Simulation summary

formula  space group  system  theory  result
La2Ni3CuSi4  P-4m2  -  r2SCAN meta-GGA  N(E_F) 0.45 per eV per atom
CsDyCdTe3  Cmcm  -  r²SCAN+rVV10  Cs RMS displacement per axis at 0 K 0.051 Å; Dy RMS displacement per axis at 0 K 0.039 Å; Cd RMS displacement per axis at 0 K 0.046 Å; Te RMS displacement per axis at 0 K 0.041 Å
Na2YScTe4  P2/m  -  r²SCAN+rVV10  distance to the convex hull 8 meV atom⁻¹; E_coh 4.09 eV/atom; density ρ 4.81 g/cm³; formation energy with SOC -1.477 eV/atom
MoPAs  Cmc21  -  BEEF-vdW  electronic density of states near the Fermi level (within about 0.2 eV) 0.182 states/eV per atom
SrSnS3  Pnma  p-type carriers  HSE06 with spin–orbit coupling  Seebeck coefficient (1e+18 cm⁻³ doping, 300 K) 613 uV/K; Seebeck coefficient (1e+19 cm⁻³ doping, 300 K) 415 uV/K; Seebeck coefficient (1e+20 cm⁻³ doping, 300 K) 218 uV/K; Seebeck coefficient (1e+21 cm⁻³ doping, 300 K) 52 uV/K
SrNiSi2  R-3m  -  r2SCAN meta-GGA  magnitude of the Ni quadrupole coupling constant 4.63 MHz; Ni NQR frequency ν_NQR (highest line) 2.31 MHz
Hf2Au  I4/mmm  -  r2SCAN meta-GGA  hafnium 5d density of states at the Fermi energy per eV per hafnium atom 0.26; gold 5d density of states at the Fermi energy per eV per gold atom 0.045
GaSn2Sb  I-42d  (110) surface, 4.5 Å film  MS-B86bl  electronic density of states near the Fermi level (within about 0.2 eV) 0.369 states/eV per atom
Cu6TiIn  Pmm2  1 + 1 superlattice  PET-OMAD-S (machine-learned potential)  isotropic shear modulus μ (Hill approximation) 39.27 GPa; Hill Young's modulus E_H 107.2 GPa; maximum phonon frequency at Γ (simulation cell) 257.3 cm-1; Poisson's ratio ν_H in the Hill approximation 0.364; longitudinal sound velocity v_l (polycrystalline) 4.609 km/s; transverse elastic wave velocity in the polycrystal 2.129 km/s
CdGaSbS  R3m  O dopant on a Sb site (O_{Sb})  r²SCAN+rVV10 with HSE06 band edges  E(+1/−1) - E_VBM 0.75 eV; E_CBM - E(+1/−1) 0.16 eV
KNdTe4  P4/nbm  -  r²SCAN+rVV10  bulk modulus B 30 GPa
Sc4Pd2Cu  R-3m  -  r2SCAN meta-GGA  CIELAB lightness L* 72; a* coordinate in CIELAB color space 1; b* 21; chroma C* 21